Calculated properties

## ScAs–GaAs(100) interface
r²SCAN with HSE06 band edges results
remark: this method failed a lab check: a barrier's change between two contacts on one III–V crystal; this method failed a lab check: a barrier's change between two nitrides or other such compounds on Si or Ge
electron barrier: 1.06 eV
hole barrier: 0.166 eV
expt.: ScAs on GaAs: Schottky barrier for electrons = 0.81 eV (approximate; depends on GaAs orientation and deposition)

## Zr5Te4–diamond(100) interface
r²SCAN with HSE06 band edges results
remark: this method failed its lab check
electron barrier: 3.90 eV
hole barrier: 1.39 eV

## rhombohedral NiS(10-11) on monoclinic Nb2O5(100)
r²SCAN+rVV10 with HSE06 band edges results
remark: this method failed a lab check: a barrier's change between two metals on one substrate
electron barrier: 0.58 eV
hole barrier: 3.53 eV

## P63/mmc Lu(10-11) on F-43m NbRuSb(110)
r²SCAN+rVV10 with HSE06 band edges results
remark: this method failed a lab check: a barrier's change between two metals on one substrate
electron barrier: 0.30 eV
hole barrier: 0.70 eV

## Y3Si5 on Ge(111)
r²SCAN with HSE06 band edges results
electron barrier: 0.11 eV
hole barrier: 0.55 eV

## Zr–GaP(100) interface
r²SCAN with HSE06 band edges results
remark: this method failed a lab check: a barrier's change between two contacts on one III–V crystal; this method failed a lab check: a barrier's change between two nitrides or other such compounds on Si or Ge
electron barrier: 0.87 eV
hole barrier: 1.37 eV

## LaSi on Ge(110)
r²SCAN with HSE06 band edges results
electron barrier: 0.59 eV
hole barrier: 0.06 eV

## Zr3Au–AlN(0001) interface
r²SCAN with HSE06 band edges results
remark: this method failed its lab check
electron barrier: 2.53 eV
hole barrier: 3.08 eV

## Ru(0001)/SrMoO4(112)
r²SCAN+rVV10 with HSE06 band edges results
electron barrier: 1.00 eV

## Fm-3m TaC(100) on R-3m B6P(10-11)
r²SCAN+rVV10 with HSE06 band edges results
remark: this method failed a lab check: a barrier's change between two metals on one substrate
electron barrier: 1.49 eV
hole barrier: 1.71 eV

## IrSi on Ge(001)
r²SCAN with HSE06 band edges results
electron barrier: 0.592 eV
hole barrier: 0.0610 eV

## single-layer MoSSe (Se side down)/Ti(10-11)
r²SCAN+rVV10 with HSE06 band edges results
remark: the sheet didn't stay whole; this method failed a lab check: a barrier's change between two contacts, against spectra
electron barrier: 0.937 eV
hole barrier: 1.01 eV

## monoclinic Ta2Se3(10-1) on rhombohedral InSe(0001)
r²SCAN+rVV10 with HSE06 band edges results
remark: this method failed a lab check: a barrier's change between two metals on one substrate
electron barrier: 0.00 eV
hole barrier: 1.12 eV

## orthorhombic TiSi(110) on rhombohedral CaPdF6(01-12)
r²SCAN+rVV10 with HSE06 band edges results
remark: this method failed a lab check: a barrier's change between two metals on one substrate
electron barrier: 1.10 eV
hole barrier: 3.34 eV

## interface between a-Ta0.8Y0.2O2.3 and Si
r²SCAN with hybrid band edges results
remark: a learned potential made the glass; this method failed its lab check
electron barrier: 0.759 eV
hole barrier: 3.694 eV

## trigonal TiSe2(0001) on tetragonal HgCdTe2(112) [zincblende (110)]
r²SCAN+rVV10 with HSE06 band edges results
remark: this method failed a lab check: a barrier's change between two metals on one substrate
electron barrier: 0.47 eV
hole barrier: -0.03 eV